First-principles data

crystal  symmetry  system  functional  remark  result
cubic intermetallic HoNi4Au  F-43m, #216  -  r²SCAN  -  bulk modulus 165 GPa
tetragonal YBiCu2O2S2(101) surface  P4mm, #99  terminated by Y over CuO and, on the other side, terminated by Bi over CuO  r²SCAN  -  mean surface energy 0.83 J/m²; mean tensile surface stress averaged over directions 0.7 N/m
orthorhombic intermetallic HfZr5Ti2  Immm, #71  -  r²SCAN  -  interband ε2 (3 eV) 16; interband ε2 (5 eV) 7.2
tetragonal silver copper fluoride AgCuF4  I4/mcm, #140  -  r2SCAN+U  -  mean Bader basin volume (Ag) 14.3 Å³; mean Bader basin volume (Cu) 9.7 Å³; mean Bader basin volume (F) 12.2 Å³
orthorhombic intermetallic Ti2Co7  Fmmm, #69  -  r²SCAN  -  mean Bader charge (Ti) 1.43 e; mean Bader charge (Co) -0.41 e
orthorhombic intermetallic Sr2Ag3  Cmcm, #63  -  r²SCAN  -  density 5.74 g/cm³; energy above competing phases 17 meV/atom; cohesive energy 2.71 eV/atom; states at Fermi level 0.46 per eV per atom
a-Ge–As–Te–Se (22 at.% Ge, 19 at.% As, 28 at.% Te and 31 at.% Se)  -  -  r2SCAN with HSE06's shift  a learned potential made the glass; this method failed a lab check: Tauc gap, between like materials  calculated Tauc gap 1.027 eV
LiPd6Si4  P-6m2  -  r²SCAN  -  field gradient Vzz (Li) -0.03 ×10²¹ V/m²
cubic Cd2Ta2O7 (cadmium pyrotantalate)  Fd-3m, #227  -  HSE  -  calculated least direct gap 4.10 eV
a-As–Sb–S (28 at.% As, 32 at.% Sb and 40 at.% S)  -  -  r2SCAN+rVV10  a learned potential made the glass  harmonic heat capacity (500 K) 0.334 J/(g K); harmonic heat capacity (600 K) 0.337 J/(g K)
monoclinic VAs2O7  P2_1, #4  at 600 K  r2SCAN+U  -  frequency below which heat is carried (50%) 57 cm-1; frequency below which heat is carried (90%) 283 cm-1
Mn2O3F  Amm2  at 600 K  r2SCAN+U  -  lattice thermal conductivity within one 100 nm grain (a) 14 W/(m K); lattice thermal conductivity within one 100 nm grain (b) 8.9 W/(m K); lattice thermal conductivity within one 100 nm grain (c) 2.2 W/(m K)
tetragonal lanthanum yttrium arsenide La2YAs2  P4/mbm, #127  -  r²SCAN  -  Curie Weiss temperature 63 K
triclinic gold gallium antimonide Au5Ga2Sb2  P-1, #2  -  r²SCAN  -  electrons per atom (filled shells, Sb 5s) 1.8; band centre from the Fermi level (filled shells, Sb 5s) -9.26 eV; electrons per atom (filled shells, Sb 5p) 3.4; band centre from the Fermi level (filled shells, Sb 5p) -3.59 eV
hexagonal erbium nickel arsenide Er2NiAs2  P6_3/mmc, #194  electrons  HSE  -  Seebeck coefficient at 900 K (doping 1e+18 per cm³) -26 μV/K; Seebeck coefficient at 900 K (doping 1e+19 per cm³) -26 μV/K; Seebeck coefficient at 900 K (doping 1e+20 per cm³) -28 μV/K; Seebeck coefficient at 900 K (doping 1e+21 per cm³) -38 μV/K
monoclinic mercury gold bismuth arsenide HgAuBi2As2  Pm, #6  -  HSE  doubtful: this method may have relaxed the cell to another structure than the given one  density of states within about 0.2 eV of the Fermi level 0.277 states/eV per atom